Computed values

Compound  Space group  Functional  Result
InY  Cmcm, #63  DFT (r2SCAN)  mean field temperature 45 K; Curie Weiss temperature 45 K; magnon bandwidth 143 meV
AlV6P  Pm-3, #200  DFT (r2SCAN)  mean field temperature 17 K; Curie Weiss temperature 17 K; magnon bandwidth 79 meV
TcRb2Br6  Fm-3m, #225  r2SCAN+rVV10  mean field temperature 25 K; Curie Weiss temperature -74 K; magnon bandwidth 8.5 meV; fastest magnon speed 6.7 km/s
CuFe2La6  Immm, #71  DFT (r2SCAN)  mean field temperature 1150 K; Curie Weiss temperature 475 K; magnon bandwidth 740 meV